1. MnO(SeO<sub>4</sub>) (space group No. 15), at 300 K: r2SCAN+U median free path of the heat carriers 31 nm, median group velocity of heat-carrying phonons 3.4 km s⁻¹, median lifetime of heat-carrying phonons 8.2 ps